DFT results

Ti2N2S (P63/mmc) | r²SCAN | Ti–N nearest-neighbor distance: 1.99 Å | Ti–S nearest-neighbor distance: 2.67 Å
C1 P1 S2 Y4 (No. 10) | r²SCAN | Y–C nearest-neighbor distance: 2.56 Å | Y–P nearest-neighbor distance: 2.72 Å | Y–S nearest-neighbor distance: 2.77 Å
Co1 Sc3 (No. 62) | r²SCAN | Sc–Co nearest-neighbor distance: 2.42 Å
Ba1 H4 Mg1 Ni1 (No. 198) | r²SCAN | Ni–H nearest-neighbor distance: 1.58 Å | Mg–H nearest-neighbor distance: 2.19 Å | Ba–H nearest-neighbor distance: 2.64 Å
Mn1 Mo1 Ni2 P4 (No. 25) | r²SCAN | Ni–P nearest-neighbor distance: 2.25 Å | Mn–P nearest-neighbor distance: 2.30 Å | Mo–P nearest-neighbor distance: 2.46 Å
B4 Fe3 Rh2 Y2 (No. 69) | r²SCAN | Fe–B nearest-neighbor distance: 1.99 Å | Rh–B nearest-neighbor distance: 2.22 Å | Y–B nearest-neighbor distance: 2.76 Å
Er1 N3 Tb2 (No. 164) | r²SCAN | Er–N nearest-neighbor distance: 2.43 Å | Tb–N nearest-neighbor distance: 2.45 Å
Br6 K2 Pd1 Pt1 (No. 225) | r2SCAN+rVV10 | Pt–Br nearest-neighbor distance: 2.55 Å | Pd–Br nearest-neighbor distance: 2.62 Å | K–Br nearest-neighbor distance: 3.66 Å
Ce1 F6 Na1 Sr1 (No. 143) | r2SCAN+U | Na–F nearest-neighbor distance: 2.35 Å | Ce–F nearest-neighbor distance: 2.39 Å | Sr–F nearest-neighbor distance: 2.49 Å
Cu1 Hg3 S4 (No. 31) | r²SCAN | Cu–S nearest-neighbor distance: 2.26 Å | Hg–S nearest-neighbor distance: 2.55 Å
Ge1 La1 Mg2 N1 (No. 63) | r²SCAN | Mg–N nearest-neighbor distance: 2.03 Å | Mg–Ge nearest-neighbor distance: 2.65 Å | La–N nearest-neighbor distance: 2.80 Å
Fe5 W1 (No. 216) | r²SCAN | closest Fe–Fe contact distance: 2.36 Å | W–Fe nearest-neighbor distance: 2.77 Å
Ge2 Ir3 Si1 Ti3 (No. 189) | r²SCAN | Ir–Ge nearest-neighbor distance: 2.46 Å | Ir–Si nearest-neighbor distance: 2.46 Å | Ti–Si nearest-neighbor distance: 2.69 Å
ordered Mg₀.₅Zn₀.₅O (No. 156) | r²SCAN | Zn–O nearest-neighbor distance: 1.86 Å | Mg–O nearest-neighbor distance: 1.98 Å
Nb14 Ti1 V1 (No. 123) | r²SCAN | closest Nb–Nb contact distance: 2.83 Å | Nb–V nearest-neighbor distance: 2.83 Å | Ti–Nb nearest-neighbor distance: 2.86 Å
In1 Sr5 (No. 65) | r²SCAN | Sr–In nearest-neighbor distance: 3.72 Å | closest Sr–Sr contact distance: 3.77 Å
Ba1 Ni2 Sn2 (No. 12) | r²SCAN | Ni–Sn nearest-neighbor distance: 2.51 Å | Ba–Ni nearest-neighbor distance: 3.34 Å
S1 Sc1 Se2 (No. 63) | r2SCAN+rVV10 | Sc–S nearest-neighbor distance: 2.62 Å | closest Se–Se contact distance: 2.65 Å
Bi1 Cl5 K1 Li1 (No. 15) | r2SCAN+rVV10 | Li–Cl nearest-neighbor distance: 2.33 Å | Bi–Cl nearest-neighbor distance: 2.71 Å | K–Cl nearest-neighbor distance: 3.06 Å
Ni4 P4 U3 (No. 71) | r²SCAN | Ni–P nearest-neighbor distance: 2.19 Å | U–Ni nearest-neighbor distance: 2.92 Å | U–P nearest-neighbor distance: 2.94 Å
Hf1 Pd8 V2 (No. 12) | r²SCAN | V–Pd nearest-neighbor distance: 2.66 Å | Hf–Pd nearest-neighbor distance: 2.76 Å
Au2 Pd3 Pt4 (No. 156) | r²SCAN | Pt–Au nearest-neighbor distance: 2.73 Å | closest Au–Au contact distance: 2.76 Å | closest Pd–Pd contact distance: 2.76 Å | closest Pt–Pt contact distance: 2.76 Å
Bi1 Sb1 Ti4 (No. 107) | r²SCAN | Ti–Sb nearest-neighbor distance: 2.82 Å | closest Ti–Ti contact distance: 2.86 Å | Ti–Bi nearest-neighbor distance: 2.87 Å
Ga2 Pd5 Y1 (No. 71) | r²SCAN | Pd–Ga nearest-neighbor distance: 2.41 Å | Y–Pd nearest-neighbor distance: 3.17 Å